SCAN predicts that Al1 La2 Mn1 O6 (space group P4/mmm) (remark: other calculations of this phase find no net moment) has a net magnetic moment of 3.99 μB/formula unit.
r2SCAN predicts that Al1 B6 Ga2 Mg3 (space group P3m1) has a net magnetic moment of 0.00 μB/formula unit.
SOGGA gives Ga1 Mn6 Sn1 (space group P4/mmm) (remark: not the ground state; doubtful: the cells may be in different spin or electronic states, so their differences needn't come from the stated change) a net magnetic moment of 8.02 μB/formula unit.
HSE06 gives Ga4 O8 Ti1 (space group C2/m) a net magnetic moment of 0.00 μB/formula unit.
r²SCAN+rVV10 predicts that Sn(C<sub>2</sub>H<sub>6</sub>)(HF)<sub>2</sub>F<sub>2</sub>·2H<sub>2</sub>O (space group P1) has a net magnetic moment of 0.00 μB/formula unit.
PBEsol predicts that TiNiPt5 (space group P4/mmm) (remark: another spin order may be lower) has a net magnetic moment of 1.06 μB/formula unit.
PBEsol predicts that FeGeSi (space group Fmmm) has a net magnetic moment of 0.00 μB/formula unit.
PBEsol+SOC predicts that Pd2 Sn1 U2 (space group P4/mbm) (remark: other calculations of this phase find no net moment) has a net magnetic moment of 3.36 μB/formula unit.
r²SCANh gives L12 Ni<sub>3</sub>Al a net magnetic moment of 1.0 μB/formula unit.
GAM gives Cl1 Eu2 H3 (space group P-3m1) a net magnetic moment of 14.00 μB/formula unit.
r2SCAN gives Fe1 Mn2 Rh4 Sb1 (space group P4/mmm) a net magnetic moment of 4.66 μB/formula unit.
r²SCAN+rVV10 predicts that Al1 As6 Ga3 In2 (space group Pmn2<sub>1</sub>) has a net magnetic moment of 0.00 μB/formula unit.
PBEsol predicts that Co1 Ge2 (space group P-3m1) has a net magnetic moment of 0.00 μB/formula unit.
r2SCAN gives Cu1 Mn7 O12 (space group P1) (remark: the magnetic order is undecided) a net magnetic moment of 0.00 μB/formula unit.
r2SCAN predicts that Ir3 Ni1 Sr2 (space group P6<sub>3</sub>/mmc) (remark: the magnetic order is undecided) has a net magnetic moment of 0.69 μB/formula unit.
r2SCAN predicts that Mo5 Sb4 (space group I4/m) has a net magnetic moment of 0.00 μB/formula unit.
optB86b-vdW predicts that Ag2NO3 (space group I-42m) has a net magnetic moment of 0.00 μB/formula unit.
r2SCAN gives Rh7 Zr1 (space group Fm-3m) a net magnetic moment of 0.00 μB/formula unit.
OFR2 gives O6 Sc3 V1 (space group R3) (remark: another spin order may be lower) a net magnetic moment of 2.0 μB/formula unit.
PBEsol gives Fe2 Mn2 Pd3 (space group Imm2) (remark: doubtful; another spin order may be lower) a net magnetic moment of 0.85 μB/formula unit.
r2SCAN gives Co3 Si5 (space group Cmcm) a net magnetic moment of 0.00 μB/formula unit.
r²SCAN+rVV10 gives Ga1 Ge1 Se4 (space group I-42m) a net magnetic moment of 0.00 μB/formula unit.
PBE+U predicts that Ag2 F6 Mn2 O1 (space group Fd-3m) (remark: another spin order may be lower) has a net magnetic moment of 8.00 μB/formula unit.
r2SCAN predicts that In2Mo5O10 (space group C2/m) (remark: the magnetic order is undecided) has a net magnetic moment of 0.00 μB/formula unit.
r²SCAN+rVV10 predicts that Co1 Fe2 Pt1 (space group Immm) (remark: another spin order may be lower) has a net magnetic moment of 8.28 μB/formula unit.
r2SCAN gives Mg3 O8 Sb2 (space group I-42d) a net magnetic moment of 0.00 μB/formula unit.
r2SCAN gives B1 O6 Rh3 (space group Pnma) a net magnetic moment of 0.00 μB/formula unit.
r2SCAN gives La1 Pd3 S4 (space group Pm-3n) a net magnetic moment of 0.00 μB/formula unit.
PBE+U gives Ag2 O4 Tl1 V1 (space group Pmn2<sub>1</sub>) a net magnetic moment of 0.00 μB/formula unit.
r2SCAN predicts that Pd2 V1 (space group Cmcm) (remark: other calculations of this phase find no net moment) has a net magnetic moment of 0.90 μB/formula unit.
PBEsol gives Cu2 Ir1 Pt4 Rh2 (space group I4mm) (remark: the magnetic order is undecided) a net magnetic moment of 0.00 μB/formula unit.
PBE predicts that Cs1 Se6 Ta3 (space group P-31m) has a net magnetic moment of 0.00 μB/formula unit.